According to HSE06, barium pyrosulfate (P2/c, #13) has a total spin moment per formula unit of 0.00 μB.
According to r2SCAN, magnesium dimolybdate (P-1, #2) has a total spin moment per formula unit of 0.00 μB.
According to HSE06, 8H-silicon carbide has a total spin moment per formula unit of 0.00 μB.
At the r2SCAN level, the silver gallium oxide Ag$_{6}$Ga$_{7}$O$_{14}$ (R-3, #148) shows a total spin moment per formula unit of 0.81 μB.
According to r2SCAN+rVV10, the silver zinc indium telluride AgZnInTe$_{3}$ (Cm, #8) has a total spin moment per formula unit of 0.00 μB.
According to r2SCAN, the calcium lanthanum germanide Ca$_{3}$LaGe$_{2}$ (Pmc2$_{1}$, #26) has a total spin moment per formula unit of 0.97 μB.
At the r2SCAN level, the barium gold aluminum germanide BaAuAl$_{2}$Ge (I4mm, #107) shows a total spin moment per formula unit of 0.00 μB.
At the r2SCAN+rVV10 level, the calcium gallium phosphide Ca$_{3}$GaP$_{3}$ (Pnma, #62) shows a total spin moment per formula unit of 0.00 μB.